Simulation summary

1. WTa3SeS7 (space group R3m): r2SCAN+rVV10 atomic volume 20 A^3/atom
2. Sn8Fe7 (space group P2/m): r2SCAN meta-GGA atomic volume 18 A^3/atom